* RbAlCrF6 in Imma: r2SCAN+U ΔEf -3.34 eV atom⁻¹
* V4W4Mo3(010) slab in C2/m, terminated by V4W4Mo3 over V4W4Mo3: r2SCAN vacuum work function 4.72 eV
* BaSnAs in P4/nmm: r2SCAN+rVV10 ΔEf -0.90 eV atom⁻¹
* ferroelectric sodium nitrite: r2SCAN+rVV10 binding energy per atom relative to free atoms 3.88 eV atom⁻¹